Computed values

rocksaline MgMoN₂ | DFT (r2SCAN) | cell volume V 77.04 Å³ | number of atoms in the cell 8